## C₆H₆B₂O₄F₂ (P1̄)
r²SCAN+rVV10 shifted to the HSE06 gap results
refractive index at long wavelengths: 1.74
electronic permittivity: 3.04
refractive index at 589 nm: 1.79
birefringence at long wavelengths: 0.391
birefringence at 589 nm: 0.445
Abbe number: 21

## BiTiNbO₆ (bismuth titanium niobium oxide) (P1)
r²SCAN shifted to the HSE06 gap results
refractive index at long wavelengths: 2.27
electronic permittivity: 5.17
refractive index at 589 nm: 2.36
birefringence at long wavelengths: 0.085
birefringence at 589 nm: 0.094
Abbe number: 20

## Ag₂LiO₄P (I4̄)
r²SCAN shifted to the HSE06 gap results
refractive index at long wavelengths: 1.83
electronic permittivity: 3.33
refractive index at 589 nm: 1.86
birefringence at long wavelengths: 0.012
birefringence at 589 nm: 0.017
Abbe number: 35

## Ba3CdIrO6 (R-3c)
r²SCAN shifted to the HSE06 gap results
refractive index at long wavelengths: 2.41
electronic permittivity: 5.82
birefringence at long wavelengths: 0.639
birefringence at 589 nm: 1.650
onset of direct absorption at 1 per μm: 1.45 eV
calculated onset above band gap: 0.17 eV

## Ca3USc2As6 (C2/m)
r²SCAN shifted to the HSE06 gap results
refractive index at long wavelengths: 3.49
electronic permittivity: 12.2
refractive index at 589 nm: 4.69
birefringence at long wavelengths: 0.333
birefringence at 589 nm: 0.697
onset of direct absorption at 1 per μm: 1.50 eV

## FrEuW₂O₈ (francium europium tungsten oxide) (C2/c)
r²SCAN+U shifted to the HSE06 gap results
refractive index at long wavelengths: 2.07
electronic permittivity: 4.27
refractive index at 589 nm: 2.15
birefringence at long wavelengths: 0.068
birefringence at 589 nm: 0.096
onset of direct absorption at 1 per μm: 2.80 eV

## IPbTeTl (R3m)
r²SCAN shifted to the HSE06 gap with spin–orbit coupling results
refractive index at long wavelengths: 3.35
electronic permittivity: 11.2
refractive index at 589 nm: 4.21
birefringence at long wavelengths: 0.035
birefringence at 589 nm: 0.055
onset of direct absorption at 1 per μm: 1.03 eV

## As₂Co₈O₁₆Te (P2₁/c)
r²SCAN+U shifted to the HSE06 gap results
refractive index at long wavelengths: 1.98
electronic permittivity: 3.91
refractive index at 589 nm: 2.03
birefringence at long wavelengths: 0.024
birefringence at 589 nm: 0.032
onset of direct absorption at 1 per μm: 3.24 eV

## IO₄PbTc (C2/m)
r²SCAN+rVV10 shifted to the HSE06 gap results
refractive index at long wavelengths: 2.27
electronic permittivity: 5.17
refractive index at 589 nm: 2.59
birefringence at long wavelengths: 0.253
birefringence at 589 nm: 0.516
onset of direct absorption at 1 per μm: 2.05 eV

## C₃H₇NO (P1̄)
r²SCAN+rVV10 shifted to the HSE06 gap results
refractive index at long wavelengths: 1.60
electronic permittivity: 2.55
refractive index at 589 nm: 1.61
birefringence at long wavelengths: 0.210
birefringence at 589 nm: 0.227
Abbe number: 47

## C₁₈H₅F₅ (P1̄)
r²SCAN+rVV10 shifted to the HSE06 gap results
refractive index at long wavelengths: 2.17
electronic permittivity: 4.70
refractive index at 589 nm: 2.53
birefringence at long wavelengths: 1.484
birefringence at 589 nm: 2.154
onset of direct absorption at 1 per μm: 2.89 eV

## Ca₃OsO₆ (calcium osmium oxide) (P2₁/c)
r²SCAN shifted to the HSE06 gap results
refractive index at long wavelengths: 2.82
electronic permittivity: 7.96
birefringence at long wavelengths: 0.885
birefringence at 589 nm: 2.633
onset of direct absorption at 1 per μm: 1.45 eV

## Bi₂Br₂SeTe (P3m1)
r²SCAN+rVV10 shifted to the HSE06 gap results
refractive index at long wavelengths: 3.02
electronic permittivity: 9.12
refractive index at 589 nm: 3.52
birefringence at long wavelengths: 0.237
birefringence at 589 nm: 0.423
onset of direct absorption at 1 per μm: 1.64 eV

## RaGa₂O₄ (radium gallium oxide) (P6₃22)
r²SCAN shifted to the HSE06 gap results
refractive index at long wavelengths: 1.76
electronic permittivity: 3.10
refractive index at 589 nm: 1.79
birefringence at long wavelengths: 0.020
birefringence at 589 nm: 0.022
Abbe number: 40

## SrCuN (strontium copper nitride) (C2/c)
r²SCAN shifted to the HSE06 gap results
refractive index at long wavelengths: 2.73
electronic permittivity: 7.44
refractive index at 589 nm: 3.21
birefringence at long wavelengths: 0.382
birefringence at 589 nm: 0.333
onset of direct absorption at 1 per μm: 1.39 eV

## C6H13NO3 (P-1)
r²SCAN+rVV10 shifted to the HSE06 gap results
refractive index at long wavelengths: 1.56
electronic permittivity: 2.44
refractive index at 589 nm: 1.57
birefringence at long wavelengths: 0.082
birefringence at 589 nm: 0.088
Abbe number: 69

## Na7PaS6 (R3)
r²SCAN shifted to the HSE06 gap results
refractive index at long wavelengths: 1.98
electronic permittivity: 3.90
refractive index at 589 nm: 2.07
birefringence at long wavelengths: 0.022
birefringence at 589 nm: 0.026
Abbe number: 14

## beta-Mo₂NdO₈Rb
r²SCAN shifted to the HSE06 gap results
refractive index at long wavelengths: 1.91
electronic permittivity: 3.65
refractive index at 589 nm: 1.95
birefringence at long wavelengths: 0.018
birefringence at 589 nm: 0.017
Abbe number: 30

## AsCl₂NZn₄ (I4̄)
r²SCAN shifted to the HSE06 gap results
refractive index at long wavelengths: 2.25
electronic permittivity: 5.08
refractive index at 589 nm: 2.40
birefringence at long wavelengths: 0.013
birefringence at 589 nm: 0.001
onset of direct absorption at 1 per μm: 2.48 eV

## BaO₈P₂Te (R32)
r²SCAN shifted to the HSE06 gap with spin–orbit coupling results
refractive index at long wavelengths: 1.92
electronic permittivity: 3.68
refractive index at 589 nm: 1.97
birefringence at long wavelengths: 0.049
birefringence at 589 nm: 0.043
Abbe number: 21

## B₂S₄Sr (I4/m)
r²SCAN shifted to the HSE06 gap results
refractive index at long wavelengths: 2.20
electronic permittivity: 4.86
refractive index at 589 nm: 2.28
birefringence at long wavelengths: 0.147
birefringence at 589 nm: 0.165
Abbe number: 23

## BaC2O4 (P-1)
r²SCAN shifted to the HSE06 gap results
refractive index at long wavelengths: 1.65
electronic permittivity: 2.73
refractive index at 589 nm: 1.67
birefringence at long wavelengths: 0.297
birefringence at 589 nm: 0.316
Abbe number: 52

## PbCrOsO₆ (lead chromium osmium oxide) (P312)
r²SCAN shifted to the HSE06 gap results
refractive index at long wavelengths: 3.94
electronic permittivity: 15.5
refractive index at 589 nm: 2.25
birefringence at long wavelengths: 1.137
birefringence at 589 nm: 1.747
onset of direct absorption at 1 per μm: 0.74 eV

## RhSnTe (P21/c)
r²SCAN shifted to the HSE06 gap results
refractive index at long wavelengths: 4.77
electronic permittivity: 22.7
refractive index at 589 nm: 4.71
birefringence at long wavelengths: 0.564
birefringence at 589 nm: 0.488
onset of direct absorption at 1 per μm: 0.84 eV

## AtCa₂KO₆ (R3)
r²SCAN shifted to the HSE06 gap results
refractive index at long wavelengths: 1.85
electronic permittivity: 3.41
refractive index at 589 nm: 1.90
birefringence at long wavelengths: 0.013
birefringence at 589 nm: 0.013
Abbe number: 17

## KSrFeBr5 (C2/c)
r²SCAN+U+rVV10 shifted to the HSE06 gap results
refractive index at long wavelengths: 1.71
electronic permittivity: 2.92
refractive index at 589 nm: 1.74
birefringence at long wavelengths: 0.014
birefringence at 589 nm: 0.016
Abbe number: 30